Computed values

| compound | symmetry | functional | conventional cell volume [Å³] | number of atoms in the cell | volume per atom [Å³] |
|---|---|---|---|---|---|
| ZrRuCoAl | F-43m | vdW-DF2 | 250.2 | 16 | 15.64 |